When Al8Rh2Ru (Immm) is calculated with r²SCAN, the number of electrons in occupied 4d states per Ru atom is 7.7, the barycentre of the filled part of the Ru 4d band referenced to the Fermi energy is -3.06 eV, the number of electrons in occupied 4d states per Rh atom is 8.5, the barycentre of the filled part of the Rh 4d band referenced to the Fermi energy is -3.69 eV, the number of electrons in occupied 3p states per Al atom is 2.1 and the barycentre of the filled part of the Al 3p band referenced to the Fermi energy is -4.64 eV.

We ran r²SCAN on Sn2Ti6Si (P-62m) and found that its number of electrons in occupied 3d states per Ti atom is 3.0, its barycentre of the filled part of the Ti 3d band referenced to the Fermi energy is -1.29 eV, its number of electrons in occupied 5s states per Sn atom is 1.4, its barycentre of the filled part of the Sn 5s band referenced to the Fermi energy is -7.96 eV, its number of electrons in occupied 5p states per Sn atom is 3.2 and its barycentre of the filled part of the Sn 5p band referenced to the Fermi energy is -2.74 eV.

We ran r²SCAN on Pt2Ni2TiHf2As4 (Pm) and found that its number of electrons in occupied 5d states per Hf atom is 3.1, its barycentre of the filled part of the Hf 5d band referenced to the Fermi energy is -3.52 eV, its number of electrons in occupied 3d states per Ti atom is 3.0, its barycentre of the filled part of the Ti 3d band referenced to the Fermi energy is -2.30 eV, its number of electrons in occupied 3d states per Ni atom is 8.9 and its barycentre of the filled part of the Ni 3d band referenced to the Fermi energy is -2.43 eV.

We ran r²SCAN on Al8Pd2Ce (C2/m) and found that its number of electrons in occupied 3p states per Al atom is 2.1 and its barycentre of the filled part of the Al 3p band referenced to the Fermi energy is -3.69 eV.

When Sr2Cu(BO3)2 (P21/c) is calculated with r²SCAN, the number of electrons in occupied 3d states per Cu atom is 9.2, the Cu 3d-band center vs. VBM (occupied states) is -2.47 eV, the number of electrons in occupied 2p states per B atom is 1.0, the B 2p-band center vs. VBM (occupied states) is -5.12 eV, the number of electrons in occupied 2p states per O atom is 5.1 and the O 2p-band center vs. VBM (occupied states) is -3.48 eV.

When InIrY4 (F-43m) is calculated with r²SCAN, the number of electrons in occupied 5p states per In atom is 2.4 and the barycentre of the filled part of the In 5p band referenced to the Fermi energy is -2.04 eV.

We ran r2SCAN+rVV10 on BiCa3P (P2/m) and found that its number of electrons in occupied 6s states per Bi atom is 1.8, its barycentre of the filled part of the Bi 6s band referenced to the Fermi energy is -10.64 eV, its number of electrons in occupied 6p states per Bi atom is 4.9, its barycentre of the filled part of the Bi 6p band referenced to the Fermi energy is -2.06 eV, its number of electrons in occupied 3p states per P atom is 5.0 and its barycentre of the filled part of the P 3p band referenced to the Fermi energy is -2.40 eV.

We ran r²SCAN on GaPd2Sb (P21/c) and found that its number of electrons in occupied 4d states per Pd atom is 9.3, its barycentre of the filled part of the Pd 4d band referenced to the Fermi energy is -3.70 eV, its number of electrons in occupied 4s states per Ga atom is 1.2, its barycentre of the filled part of the Ga 4s band referenced to the Fermi energy is -6.72 eV, its number of electrons in occupied 4p states per Ga atom is 2.0 and its barycentre of the filled part of the Ga 4p band referenced to the Fermi energy is -3.71 eV.